Computed values

When the (100) surface of hafnium vanadium fluoride (HfVF$_6$) (C2/m) (top layer a half-occupied layer of F, then 2 F and HfV) is calculated with r2SCAN+U, the moment within spheres of topmost atoms (V) is 2.24 μB.

We ran r²SCAN on rubidium lithium vanadium oxide (Rb$_2$LiVO$_4$) (Cmc2$_1$) and found that its bulk over shear modulus is 3.98, its longitudinal sound speed is 3.75 km/s, its transverse sound speed is 1.63 km/s, its mean sound speed is 1.84 km/s, its Debye temperature is 213 K and its minimum lattice thermal conductivity is 0.59 W/(m K).

We ran HSE06 + spin-orbit coupling on conduction-band electrons in strontium niobium vanadium oxide (SrNb$_2$V$_2$O$_{11}$) (Cm) and found that its highest power factor over relaxation time (300 K) is 9.4 ×10¹⁰ W/(m K² s), its highest power factor over relaxation time (600 K) is 29 ×10¹⁰ W/(m K² s) and its highest power factor over relaxation time (900 K) is 42 ×10¹⁰ W/(m K² s).

We ran PET-OMat-S (machine-learned potential) on CrRu3 (Pm-3m) (+0.8% uniaxial strain along [001]) and found that its energy relative to the unstrained cell is 0.524 meV/atom and its uniaxial stress, positive in tension is 1.621 GPa.